Computed values

r2SCAN meta-GGA gives Fr<sub>4</sub>Ag<sub>3</sub>F<sub>10</sub> in I4/mmm a total spin magnetic moment with spin-orbit coupling of 1.24 μB per formula unit.

r2SCAN meta-GGA predicts that La<sub>3</sub>Ag<sub>3</sub>Au in Imm2 has a total spin magnetic moment with spin-orbit coupling of 0.53 μB per formula unit.